DFT results

DFT (r2SCAN) gives Sr3RuN3 in Cmcm, #63 an average volume per atom of 18.4 Å^3/atom. DFT (r2SCAN) gives Eu2OsH6 in Fm-3m, #225 a convex hull distance ΔE_hull of 0.0 meV per atom, a cohesion energy of 3.61 eV atom⁻¹, a ρ of 7.87 g/cc and a formation energy per atom including spin-orbit coupling of -0.667 eV atom⁻¹. r²SCAN+U predicts that TiP3O9 in Cc has a formation energy from the elements of -2.61 eV atom⁻¹. r²SCAN-L gives WPt2 in I4/mmm a near-Fermi-level density of states (DOS, window half-width ≈ 0.2 eV) of 0.596 states/eV per atom.